Calculated properties

1. film of MoSi2(001) on RbBr(100): r²SCAN+rVV10 (remark: this method failed a lab check: work of separation) interfacial work of separation 0.30 J/m²
2. film of SrF2(110) on RuSe2(100): r²SCAN+rVV10 interfacial work of separation 0.36 J/m², shortest interatomic distance across the interface 2.20 Å, interface dipole -1.21 eV
3. Fm-3m CoSi2(110) on P4/nmm PrOBr(001): r²SCAN+rVV10 (remark: this method failed a lab check: work of separation) interfacial work of separation 0.283 J/m²
4. film of Sm(0001) on Zr5Si3(10-11): r²SCAN+rVV10 interfacial work of separation 2.66 J/m², shortest interatomic distance across the interface 2.84 Å, work function difference (Sm minus Zr5Si3) -0.16 eV